r2SCAN meta-GGA predicts that Mg6AuIn in P4/mmm has a worst-axis resistivity scaling figure of merit ρ0 × λ of 11.2 ×10⁻¹⁶ Ω m².
r2SCAN meta-GGA predicts that Pd3AuIn in Cmcm has a worst-axis resistivity scaling figure of merit ρ0 × λ of 13.7 ×10⁻¹⁶ Ω m².
r2SCAN meta-GGA predicts that ZrNiPd in C2/m has a worst-axis resistivity scaling figure of merit ρ0 × λ of 22.1 ×10⁻¹⁶ Ω m².
r2SCAN meta-GGA predicts that Co3Ir in Pnma has a worst-axis resistivity scaling figure of merit ρ0 × λ of 11.2 ×10⁻¹⁶ Ω m² and a current spin polarization of 16 %.
r2SCAN meta-GGA predicts that Cu2AsTeSe2 in Cmc2_1 has a worst-axis resistivity scaling figure of merit ρ0 × λ of 39.8 ×10⁻¹⁶ Ω m².
r2SCAN meta-GGA gives BaIn2GaSn in Imm2 a worst-axis resistivity scaling figure of merit ρ0 × λ of 102 ×10⁻¹⁶ Ω m².
r2SCAN+rVV10 gives BiRh2Te3 in P-3m1 a worst-axis resistivity scaling figure of merit ρ0 × λ of 74.3 ×10⁻¹⁶ Ω m².
r2SCAN meta-GGA gives Pt2CuSn in Pmmn a worst-axis resistivity scaling figure of merit ρ0 × λ of 17.1 ×10⁻¹⁶ Ω m².